Computed values

formula, space group, case, theory, result
Co2Al5, P63/mmc, (0001) surface, RPBE, oxygen adsorption energy calculated with the RPBE functional -1.60 eV; nitrogen adsorption energy calculated with the RPBE functional -0.54 eV; RPBE adsorption energy of N relative to that of O 1.059 eV
Co3Al3Si4 (cobalt aluminum silicide), Im-3m, (111) face, RPBE, oxygen adsorption energy calculated with the RPBE functional -1.34 eV; nitrogen adsorption energy calculated with the RPBE functional -0.75 eV; RPBE adsorption energy of N relative to that of O 0.582 eV
B2 PdAl, Pm-3m, (110) surface, RPBE, oxygen adsorption energy calculated with the RPBE functional -0.365 eV